First-principles data

When BeGe$_2$Hf$_3$Zr$_3$ (P-62m) is calculated with r2SCAN, the formation energy is -0.55 eV per atom.
We ran r2SCAN+rVV10 on Ge$_8$SiSn (Cm) (remark: doubtful: it includes the strain energy of another functional's geometry) and found that its formation energy is 0.03 eV per atom.
When AsBiSr$_3$ (P2$_1$/c) is calculated with r2SCAN+rVV10, the field gradient Vzz (Bi) is -7.78 ×10²¹ V/m², the field gradient's asymmetry (Bi) is 0.68, the quadrupole coupling size (Bi) is 79.4 MHz, the highest NQR line (Bi) is 12.7 MHz, the field gradient Vzz (As) is 5.17 ×10²¹ V/m² and the field gradient's asymmetry (As) is 0.81.
We ran PET-MAD-S 1.6 (machine-learned potential) on CdPb$_3$S$_3$Se (R3m) and found that its bulk modulus is 58 GPa.
We ran PBEsol on Al$_6$Ge$_2$Mn (P-62m) and found that its density is 4.244 g/cm³, its mean distance to the nearest neighbour is 2.510 Å, its lattice constant a is 6.878 Å, its lattice constant c is 3.458 Å and its mean distance from the Ge site to its 9 nearest neighbours is 2.730 Å.
When CoCuS$_4$Si (Imma) is calculated with HSE06, the calculated band gap is 1.44 eV.
We ran r2SCAN on MgO$_6$TeZr (P-31c) and found that its elastic constant (C11) is 267 GPa, its elastic constant (C12) is 131 GPa, its elastic constant (C13) is 58.9 GPa, its elastic constant (C33) is 144 GPa, its elastic constant (C44) is 50.8 GPa and its elastic constant (C15) is -13.2 GPa.
We ran r2SCAN on Au$_2$In$_3$Y$_3$ (P-62m) and found that its bulk modulus is 78 GPa.
When CuAu-type IrNb (+1.6% biaxial strain in the (110) plane, other dimensions held) is calculated with HSE06, the lowest optical phonon at the zone centre (negative if imaginary) is 135.9 cm⁻¹.
We ran PET-OMat-S (machine-learned potential) on Pt$_5$Sc (P6/mmm) and found that its bulk modulus is 187 GPa.
When Bi$_2$ClO$_4$Sm (P4/mmm) (at 600 K) is calculated with r2SCAN, the median free path (heat carriers) is 11 nm, the median speed (heat carriers) is 2.2 km/s and the median lifetime (heat carriers) is 5.8 ps.
When AlPd (R-3m) is calculated with PBEsol, the density of states within about 0.4 eV of the Fermi level is 0.324 states/eV per atom and the highest zone-centre vibration of the computed cell is 280.1 cm⁻¹.